DFT results

| Formula | Symmetry | Method | Result |
|---|---|---|---|
| WMo$_2$Te$_2$Se$_2$S$_2$ | P3m1, #156 | r²SCAN+rVV10 | conventional cell volume 197.0 Å³; number of atoms in the cell 9 |
| CaCd$_{11}$Zn$_{11}$BeO$_{24}$ | P1, #1 | B3LYP | unit-cell volume 682.1 Å³; number of formula units Z 1; volume per atom 14.21 Å³ |
| TaMo$_2$SbS$_6$ | C2/m, #12 | optB86b-vdW | volume of the conventional unit cell 792.4 Å³; number of formula units Z 4 |
| La$_2$O$_2$(CN$_2$) | Cmce, #64 | r2SCAN meta-GGA | conventional cell volume 414.4 Å³; number of formula units Z 4; volume per atom 14.80 Å³ |
| Sc$_2$RhAu | P4/mmm, #123 | DFT-LDA | unit-cell volume 68.29 Å³; number of formula units Z 1; volume per atom 17.07 Å³ |
| RbLa2CuTe4 | Cmcm | r2SCAN meta-GGA | unit cell volume 1146 Å³; number of formula units Z 4 |
| C10H14Cl3NO5 | P21 | r²SCAN+rVV10 | unit cell volume 658.0 Å³; number of formula units Z 2 |
| MgCdIn$_4$S$_8$ | R3m, #160 | r2SCAN meta-GGA | unit-cell volume (hexagonal axes) 956.3 Å³; number of formula units Z 3; volume per atom 22.77 Å³ |
| cubic double perovskite Sr$_2$GaSbO$_6$ | - | r2SCAN meta-GGA | unit cell volume (Z = 4) 490.6 Å³ |
| B1 AgCl | - | SevenNet-0 (machine-learned potential) | unit-cell volume (8 atoms) 177.2 Å³; volume per atom 22.15 Å³ |
| Mn$_3$PtN antiperovskite | - | GGA-PBE | unit cell volume (5 atoms) 59.85 Å³ |
| LaCo$_2$GeSi | I4mm, #107 | AM05 | cell volume 160.1 Å³; number of atoms in the cell 10; volume per atom 16.01 Å³ |
| Zr$_2$Cu$_2$Ag$_2$InAl | P$\bar{4}$m2, #115 | MACE-MPA-0 (machine-learned potential) | cell volume V 139.9 Å³; number of formula units Z 1 |
| RuNi$_3$Si$_8$ | Pm$\bar{3}$m, #221 | MACE-MPA-0 (machine-learned potential) | cell volume V 166.5 Å³; number of formula units Z 1 |
| Ca3ZnCoO6 | R-3c | r²SCAN+U | unit cell volume (hexagonal axes) 748.4 Å³; number of atoms in the cell 66 |
| VFe$_5$O$_8$ | C2/m, #12 | PBE+U | cell volume V 641.8 Å³; number of atoms in the cell 56 |
| Nd$_5$B$_4$C$_4$Se$_2$S$_3$ | Cmce, #64 | r²SCAN+rVV10 | unit cell volume (Z = 4) 1205 Å³; volume per atom 16.73 Å³ |
| Ir$_2$NbGe$_2$ | I4/mmm, #139 | HSE06 hybrid DFT | unit cell volume 159.7 Å³; number of formula units Z 2 |
| CaAuZn$_3$ | I4mm, #107 | HSE06 hybrid DFT | conventional cell volume 199.1 Å³; number of formula units Z 2 |
| TlBiF$_6$ | Amm2, #38 | r2SCAN meta-GGA | unit cell volume 202.4 Å³; number of formula units Z 2 |
| LuCo2B2C | I4/mmm | r2SCAN meta-GGA | volume of the unit cell 124.6 Å³; number of formula units Z 2 |
| beta-PbO$_2$ | P4$_2$/mnm, #136 | GGA-PBEsol | unit cell volume (Z = 2) 85.50 Å³ |
| GaBi | P4/nmm | GGA-PBE | volume of the conventional unit cell (4 atoms) 110.3 Å³; volume per atom 27.57 Å³ |
| Zn$_3$HgSSe$_2$Te | Pmm2, #25 | r2SCAN meta-GGA | conventional cell volume 198.9 Å³; number of formula units Z 1; volume per atom 24.86 Å³ |
| Ba3GeNb32O56 | Pm | r2SCAN meta-GGA | unit cell volume 1149 Å³; number of atoms in the cell 92 |
| Co$_2$NiSi$_6$ | I4/mmm, #139 | MACE-MPA-0 (machine-learned potential) | unit-cell volume 235.5 Å³; number of formula units Z 2; volume per atom 13.08 Å³ |
| WRuCoSi$_3$ | Pmm2, #25 | r2SCAN meta-GGA | volume of the unit cell (Z = 1) 87.59 Å³; volume per atom 14.60 Å³ |
| Cs$_2$Mg$_5$Sn$_3$ | I4/mmm, #139 | DFT-LDA | volume of the unit cell (20 atoms) 588.0 Å³ |
| Ba$_2$ZrSnO$_6$ | P4/mmm, #123 | GGA-PBE | unit-cell volume 149.2 Å³; number of atoms in the cell 10 |
| PbSiSb$_2$ | R3m, #160 | PBE+D3(BJ) | volume of the conventional unit cell (hexagonal axes, Z = 3) 415.1 Å³ |
| Bi$_2$CdS$_4$ | I$\bar{4}$2d, #122 | PET-OMAD-S (machine-learned potential) | unit cell volume (28 atoms) 720.6 Å³; volume per atom 25.74 Å³ |
| Y2Ir2In | Immm | SCAN+rVV10 | volume of the unit cell (Z = 2) 210.3 Å³; volume per atom 21.03 Å³ |